Computed values

Within r2SCAN on a learned potential's paths, Sr diffusion via vacancies in orthorhombic CuO3Sr2 (space group #71) (ion charge: 2, path: the easiest that leads in all three directions) is found to have an Em (3D) of 2.44 eV.